Simulation summary

[r²SCAN+rVV10] C24H38Cu4I6N4O4 in P-1: elastic constant C11 = 21.5 GPa, elastic constant C12 = 14.1 GPa, elastic constant C13 = 5.3 GPa, elastic constant C22 = 22.4 GPa, elastic constant C23 = 9.0 GPa, elastic constant C33 = 26.1 GPa
[r2SCAN meta-GGA] Ba3In4Mg4 in Immm: elastic constant C44 = 19.0 GPa, elastic constant C55 = 22.5 GPa, elastic constant C66 = 27.7 GPa
[r²SCAN+rVV10] C8H8Ag2N4O5S in P-1: elastic constant C45 = -10.3 GPa, elastic constant C46 = 5.2 GPa, elastic constant C56 = -4.9 GPa
[r2SCAN meta-GGA] benitoite-type BaO9Si3Ti: elastic constant C11 = 196 GPa, elastic constant C12 = 68.8 GPa, elastic constant C13 = 83.5 GPa, elastic constant C33 = 223 GPa, elastic constant C44 = 59.3 GPa
[r2SCAN meta-GGA] Er2CoGe2 in C2/m: elastic constant C46 = 8.9 GPa
[r2SCAN meta-GGA] S2SrZn in Pnma: elastic constant C11 = 65.8 GPa, elastic constant C12 = 25.7 GPa, elastic constant C13 = 27.2 GPa, elastic constant C22 = 112 GPa, elastic constant C23 = 29.8 GPa, elastic constant C33 = 70.4 GPa
[r2SCAN meta-GGA] GaSiSr in P6_3/mmc: elastic constant C11 = 145 GPa, elastic constant C12 = 41.2 GPa, elastic constant C13 = 22.9 GPa, elastic constant C33 = 80.3 GPa, elastic constant C44 = 42.2 GPa
[r²SCAN+U+rVV10] C6H20CuNiO16 in P-1: elastic constant C11 = 61.4 GPa, elastic constant C12 = 23.0 GPa, elastic constant C13 = 14.8 GPa, elastic constant C22 = 51.0 GPa, elastic constant C23 = 26.9 GPa, elastic constant C33 = 57.5 GPa
[r2SCAN meta-GGA] Na2Ca(SO4)2 in C2/c: elastic constant C46 = 0.9 GPa
[r²SCAN+U] MoO3Y in Pnma: elastic constant C44 = 48.6 GPa, elastic constant C55 = 99.1 GPa, elastic constant C66 = 76.1 GPa
[r2SCAN meta-GGA] Cu2SZr4 in C2/m: elastic constant C11 = 149 GPa, elastic constant C12 = 109 GPa, elastic constant C13 = 101 GPa, elastic constant C22 = 184 GPa, elastic constant C23 = 86.4 GPa, elastic constant C33 = 200 GPa
[r²SCAN+rVV10] RuTa2Te4 in P-1: elastic constant C44 = 10.1 GPa, elastic constant C55 = 11.9 GPa, elastic constant C66 = 15.8 GPa, elastic constant C14 = -0.6 GPa, elastic constant C15 = 0.6 GPa, elastic constant C16 = 2.8 GPa
[r2SCAN meta-GGA] PtSc in Pnma: elastic constant C11 = 134 GPa, elastic constant C12 = 111 GPa, elastic constant C13 = 104 GPa, elastic constant C22 = 209 GPa, elastic constant C23 = 131 GPa, elastic constant C33 = 185 GPa
[r²SCAN+U] CoRhF6 in C2: elastic constant C44 = 54.5 GPa, elastic constant C55 = 54.0 GPa, elastic constant C66 = 28.4 GPa, elastic constant C15 = -3.6 GPa, elastic constant C25 = 7.5 GPa, elastic constant C35 = 1.4 GPa
[r2SCAN meta-GGA] AuLaO in R-3m: elastic constant C11 = 130 GPa, elastic constant C12 = 71.6 GPa, elastic constant C13 = 69.8 GPa, elastic constant C33 = 99.6 GPa, elastic constant C44 = 49.8 GPa, elastic constant C14 = 14.4 GPa
[r²SCAN+U] FeP3O9 in Cc: elastic constant C44 = 46.8 GPa, elastic constant C55 = 51.8 GPa, elastic constant C66 = 63.1 GPa, elastic constant C15 = -16.7 GPa, elastic constant C25 = -1.7 GPa, elastic constant C35 = 1.2 GPa
[r2SCAN meta-GGA] Ca2HfS4 in Cmmm: elastic constant C11 = 75.2 GPa, elastic constant C12 = 24.6 GPa, elastic constant C13 = 30.2 GPa, elastic constant C22 = 99.7 GPa, elastic constant C23 = 19.9 GPa, elastic constant C33 = 121 GPa
[r²SCAN+rVV10] C18H21O6P in P1: elastic constant C44 = 7.2 GPa, elastic constant C55 = 2.9 GPa, elastic constant C66 = 7.5 GPa, elastic constant C14 = 1.6 GPa, elastic constant C15 = -0.4 GPa, elastic constant C16 = -3.2 GPa
[r2SCAN meta-GGA] Ru5V4Zn in P4/mmm: elastic constant C11 = 394 GPa, elastic constant C12 = 181 GPa, elastic constant C13 = 173 GPa, elastic constant C33 = 360 GPa, elastic constant C44 = 110 GPa, elastic constant C66 = 124 GPa
[r2SCAN meta-GGA] CCo2Si2Y2 in C2/m: elastic constant C44 = 116 GPa, elastic constant C55 = 69.6 GPa, elastic constant C66 = 82.7 GPa, elastic constant C15 = 7.3 GPa, elastic constant C25 = 3.7 GPa, elastic constant C35 = -24.8 GPa
[r²SCAN+U] CaCrO6Si2 in C2/c (remark: elastically unstable): elastic constant C44 = 58.6 GPa, elastic constant C55 = 44.8 GPa, elastic constant C66 = -49.9 GPa, elastic constant C15 = 26.8 GPa, elastic constant C25 = 1.4 GPa, elastic constant C35 = 38.6 GPa
[r²SCAN+rVV10] HfTe3 in P2_1/m: elastic constant C46 = 0.0 GPa
[r2SCAN meta-GGA] Al3La2Pt4Si in P-4m2 (remark: elastically unstable): elastic constant C11 = 188 GPa, elastic constant C12 = 70.6 GPa, elastic constant C13 = 121 GPa, elastic constant C33 = 174 GPa, elastic constant C44 = 55.3 GPa, elastic constant C66 = -6.7 GPa
[r2SCAN meta-GGA] AuSZr3 in Cmcm: elastic constant C44 = 45.8 GPa, elastic constant C55 = 53.3 GPa, elastic constant C66 = 62.6 GPa
[r²SCAN+rVV10] Ba7Bi2O2Sb in I4/mmm: elastic constant C11 = 71.6 GPa, elastic constant C12 = 25.3 GPa, elastic constant C13 = 26.2 GPa, elastic constant C33 = 51.2 GPa, elastic constant C44 = 18.3 GPa, elastic constant C66 = 24.3 GPa
[r2SCAN meta-GGA] AuCuInPd in Pmmm: elastic constant C44 = 46.2 GPa, elastic constant C55 = 40.4 GPa, elastic constant C66 = 64.0 GPa
[r²SCAN+rVV10] BiB4O6(OH)3 in P-1: elastic constant C24 = -0.7 GPa, elastic constant C25 = -15.5 GPa, elastic constant C26 = -17.5 GPa, elastic constant C34 = -1.2 GPa, elastic constant C35 = -24.2 GPa, elastic constant C36 = -16.0 GPa
[r2SCAN meta-GGA] C3Hf4O in Cmmm: elastic constant C11 = 461 GPa, elastic constant C12 = 113 GPa, elastic constant C13 = 134 GPa, elastic constant C22 = 517 GPa, elastic constant C23 = 107 GPa, elastic constant C33 = 489 GPa
[r2SCAN meta-GGA] La21Mn8Si7C12 in Fm-3m: elastic constant C11 = 115 GPa, elastic constant C12 = 42.2 GPa, elastic constant C44 = 43.8 GPa
[r²SCAN+rVV10] Li2C2N8·2H2O in P-1: elastic constant C24 = 0.2 GPa, elastic constant C25 = -9.1 GPa, elastic constant C26 = 5.5 GPa, elastic constant C34 = 5.0 GPa, elastic constant C35 = -22.2 GPa, elastic constant C36 = 0.3 GPa
[r2SCAN meta-GGA] Mg2RhSi2 in C2/m: elastic constant C46 = 1.3 GPa
[r2SCAN meta-GGA] La3MgPt in C2/m: elastic constant C46 = -2.7 GPa